Computed values

According to r2SCAN+SOC, BaBiSe₂F (space group P4/nmm, #129) (remark: The undoped crystal's own electrons and holes change the coefficient by 10 μV/K or more up to 10¹⁹ per cm³ at 600 K and up to 10²⁰ at 900 K, and the second set's often at heavier doping and lower temperature too. Those values, of which some even have their sign reversed, hang on the gap, and on giving electrons and holes the same relaxation time. r2SCAN usually makes a gap too narrow. HSE06 gives these bands a gap of 0.54 eV) has a Seebeck coefficient S of the undoped material at room temperature of -420 uV/K, a Seebeck coefficient S of the undoped material at 600 K of -297 uV/K and a Seebeck coefficient S of the undoped material at 900 K of -234 uV/K.
At the r2SCAN+SOC level, Ru₂ZrSi (ruthenium zirconium silicide) (space group Fm3̄m, #225) (remark: The undoped crystal's own electrons and holes change the coefficient by 10 μV/K or more up to 10¹⁹ per cm³ at 600 K and up to 10¹⁹ at 900 K, and the second set's often at heavier doping and lower temperature too. Those values hang on the gap, and on giving electrons and holes the same relaxation time. HSE06 gives these bands a gap of 0.89 eV) shows a Seebeck coefficient S of the undoped material at room temperature of 314 uV/K, a Seebeck coefficient S of the undoped material at 600 K of 161 uV/K and a Seebeck coefficient S of the undoped material at 900 K of 122 uV/K.
According to HSE06+SOC, Bi₃AsS₆ (space group Cmc2₁, #36) has a Seebeck coefficient S of the undoped material at 900 K of 31 uV/K.
According to r2SCAN+SOC, dibarium silicide (space group Pnma, #62) (remark: The undoped crystal's own electrons and holes change the coefficient by 10 μV/K or more up to 10¹⁸ per cm³ at 300 K, up to 10¹⁹ at 600 K and up to 10²⁰ at 900 K, and the second set's often at heavier doping and lower temperature too. Those values, of which some even have their sign reversed, hang on the gap, and on giving electrons and holes the same relaxation time. r2SCAN usually makes a gap too narrow. HSE06 gives these bands a gap of 0.32 eV) has an intrinsic a-axis thermopower at room temperature of -213 uV/K, an intrinsic a-axis thermopower at 600 K of -98 uV/K, an intrinsic a-axis thermopower at 900 K of -75 uV/K, a Seebeck coefficient along b at zero doping and T = 300 K of 50 uV/K, a Seebeck coefficient along b at zero doping and T = 600 K of 35 uV/K and a Seebeck coefficient along b at zero doping and T = 900 K of 9 uV/K.